- tetragonal PbBiTeI3(2 1 0) surface (No. 115): r²SCAN+rVV10 surface energy 0.25 J/m2